Simulation summary

At the r2SCAN+rVV10 level, RbSH (rubidium hydrosulfide) (R3m) shows a principal component of the electric field gradient at the rubidium site of 1.54 ×10²¹ V/m², an asymmetry parameter of the electric field gradient at Rb of 0.00, a Rb NQCC (absolute value) of 4.99 MHz, a frequency of the uppermost Rb NQR line of 2.49 MHz, a principal component of the electric field gradient at the hydrogen site of 2.30 ×10²¹ V/m² and an asymmetry parameter of the electric field gradient at H of 0.00. At the r2SCAN+U level, SrLaMnRuO$_{6}$ (Pc) shows a principal component of the electric field gradient at the strontium site of -4.50 ×10²¹ V/m², an asymmetry parameter of the electric field gradient at Sr of 0.65, a Sr NQCC (absolute value) of 33.2 MHz, a frequency of the uppermost Sr NQR line of 5.34 MHz, a principal component of the electric field gradient at the lanthanum site of -10.0 ×10²¹ V/m² and an asymmetry parameter of the electric field gradient at La of 0.47.